Crystal & Space group & Theory & Result \\
\hline
BaAu & Cmcm & DFT-r2SCAN & cell volume V 269.7 Å³; number of atoms in the cell 8 \\
C1 O6 Pb2 & C2, no. 5 & DFT-PBEsol & cell volume V 209.7 Å³; number of formula units Z 2 \\
L21 MnCo$_{2}$Si & - & DFT-r2SCAN & cell volume V 174.1 Å³; number of formula units Z 4 \\
Au1 Sb1 Se2 & R3m, no. 160 & DFT-PBEsol & cell volume V (hexagonal axes) 269.4 Å³; number of formula units Z 3 \\
NiFe & Fmmm & EAM (force field) & cell volume V 361.0 Å³; number of formula units Z 16; volume per atom 11.28 Å³ \\
F6 Pb1 Th1 & Pmc2$_{1}$, no. 26 & r2SCAN+rVV10 & cell volume V 218.6 Å³; number of atoms in the cell 16 \\
Ag1 Al5 Se8 & F$\bar{4}$3m, no. 216 & MACE-MPA-0+D3(BJ) (machine-learned potential) & cell volume V (56 atoms) 1198 Å³ \\
EuMo2Al4 & I4/mmm & DFT-r2SCAN & cell volume V (14 atoms) 246.5 Å³; volume per atom 17.61 Å³ \\
Ir1 Te2 & Pa$\bar{3}$, no. 205 & DFT-r2SCAN & cell volume V (12 atoms) 274.9 Å³ \\
Cd2 S1 Se1 & F$\bar{4}$3m, no. 216 & SevenNet-0 (machine-learned potential) & cell volume V 1798 Å³; number of atoms in the cell 64 \\
Nd5 Tl3 & I4/mcm, no. 140 & DFT-r2SCAN & cell volume V (32 atoms) 996.5 Å³; volume per atom 31.14 Å³ \\
MgLaYAl & F-43m & MACE-MPA-0 (machine-learned potential) & cell volume V (Z = 4) 431.6 Å³ \\
In1 O3 Sr1 & Pm$\bar{3}$m, no. 221 & DFT-PBEsol & cell volume V 71.09 Å³; number of formula units Z 1; volume per atom 14.22 Å³ \\
Mn1 Mo1 P2 & P$\bar{3}$m1, no. 164 & DFT-PBE & cell volume V (Z = 1) 54.24 Å³ \\
cristobalite-type AlPO$_{4}$ & I$\bar{4}$, no. 82 & PET-OMat-S (machine-learned potential) & cell volume V (12 atoms) 193.1 Å³ \\
Ba1 Bi1 Ce1 K1 O6 & F$\bar{4}$3m, no. 216 & DFT-r2SCAN & cell volume V (40 atoms) 641.2 Å³ \\
cubic TiC & - & rev-vdW-DF2 & cell volume V 80.86 Å³; number of formula units Z 4 \\
Cr6 Fe7 Hf13 & R$\bar{3}$m, no. 166 & DFT-PBE & cell volume V (hexagonal axes) 1260 Å³; number of atoms in the cell 78 \\
Hg4 S3 Se3 Zn2 & P1, no. 1 & DFT-HSE06 & cell volume V 304.4 Å³; number of atoms in the cell 12; volume per atom 25.37 Å³ \\
As9 Ga8 In2 P1 & P1, no. 1 & r2SCAN+rVV10 & cell volume V 464.8 Å³; number of formula units Z 1 \\
Al2 B2 N3 P1 & P3m1, no. 156 & PBE+D3(BJ) & cell volume V (Z = 1) 77.84 Å³ \\
I1 Mo1 P1 & P6$_{3}$mc, no. 186 & r2SCAN+D3(BJ) & cell volume V 124.7 Å³; number of formula units Z 2 \\
Gd2Co2B3C & P1 & DFT-HSE06 & cell volume V (Z = 1) 109.1 Å³ \\
Bi1 Mn1 Rb1 & P4/nmm, no. 129 & DFT (LDA) & cell volume V 177.1 Å³; number of atoms in the cell 6; volume per atom 29.52 Å³ \\
Na1 O5 Pb3 Pm1 & P$\bar{1}$, no. 2 & DFT-r2SCAN & cell volume V (Z = 2) 438.8 Å³; volume per atom 21.94 Å³ \\
CrPtGa & P3m1 & DFT-HSE06 & cell volume V 91.02 Å³; number of atoms in the cell 6; volume per atom 15.17 Å³ \\
Au1 Na1 O2 & I4$_{1}$/amd, no. 141 & DFT-r2SCAN & cell volume V 392.0 Å³; number of atoms in the cell 32 \\
Ga2 Mg1 & P$\bar{6}$2m, no. 189 & DFT (LDA) & cell volume V (Z = 2) 107.6 Å³; volume per atom 17.94 Å³ \\
F6 Li3 Rh1 & R3, no. 146 & DFT-r2SCAN & cell volume V (hexagonal axes, 30 atoms) 299.4 Å³; volume per atom 9.980 Å³ \\
Bi1 In2 Ni3 & P6/mmm, no. 191 & OFR2 & cell volume V 104.4 Å³; number of atoms in the cell 6 \\
Tl2Cu2SnSe4 & Ibam & r2SCAN+rVV10 & cell volume V 892.8 Å³; number of atoms in the cell 36 \\
Bi2GeO5 & Cmc21 & DFT-r2SCAN & cell volume V (32 atoms) 469.0 Å³ \\